r2SCAN gives Mg2Pd4Cu2B in I4/mmm an interband ε2 (3 eV) of 10 and an interband ε2 (5 eV) of 5.4.

r2SCAN predicts that intermetallic NbRuPd in Cmcm has an interband ε2 (0.5 eV) of 59, an interband ε2 (0.75 eV) of 34, an interband ε2 (1 eV) of 25, an interband ε2 (1.25 eV) of 29, an interband ε2 (1.5 eV) of 37 and an interband ε2 (2 eV) of 39.

r2SCAN predicts that calcium rhodium phosphide (Ca3Rh2P3) in Cmcm has an interband ε2 (0.5 eV) of 21, an interband ε2 (0.75 eV) of 24, an interband ε2 (1 eV) of 24, an interband ε2 (1.25 eV) of 16, an interband ε2 (1.5 eV) of 14 and an interband ε2 (2 eV) of 9.6.

r2SCAN predicts that PdPtSb4 in P21/c has an interband ε2 (3 eV) of 24 and an interband ε2 (5 eV) of 7.1.

r²SCAN+rVV10 gives CuNb2S6 in C2/m an interband ε2 (0.5 eV) of 8.2, an interband ε2 (0.75 eV) of 12, an interband ε2 (1 eV) of 15, an interband ε2 (1.25 eV) of 7.3, an interband ε2 (1.5 eV) of 4.0 and an interband ε2 (2 eV) of 8.8.

r2SCAN predicts that LaFeNi2 in R-3m has an interband ε2 (3 eV) of 14 and an interband ε2 (5 eV) of 5.8.

r2SCAN predicts that Sr2Pd4GeBi3 in P-4m2 has an interband ε2 (3 eV) of 7.3 and an interband ε2 (5 eV) of 6.8.

r2SCAN predicts that intermetallic Y2Rh2Cu in Immm has an interband ε2 (0.5 eV) of 33, an interband ε2 (0.75 eV) of 42, an interband ε2 (1 eV) of 30, an interband ε2 (1.25 eV) of 19, an interband ε2 (1.5 eV) of 20 and an interband ε2 (2 eV) of 16.

r2SCAN predicts that YAgIn3 in I4mm has an interband ε2 (3 eV) of 18 and an interband ε2 (5 eV) of 3.8.

r2SCAN gives LaRuRhGa2 in I-4m2 an interband ε2 (0.5 eV) of 55, an interband ε2 (0.75 eV) of 50, an interband ε2 (1 eV) of 34, an interband ε2 (1.25 eV) of 35, an interband ε2 (1.5 eV) of 30 and an interband ε2 (2 eV) of 23.

r2SCAN gives silver nickel telluride (AgNiTe) in F-43m an interband ε2 (0.5 eV) of 30, an interband ε2 (0.75 eV) of 19, an interband ε2 (1 eV) of 5.5, an interband ε2 (1.25 eV) of 4.0, an interband ε2 (1.5 eV) of 7.4 and an interband ε2 (2 eV) of 5.7.

r2SCAN gives Ta3C in R-3m an interband ε2 (3 eV) of 15 and an interband ε2 (5 eV) of 11.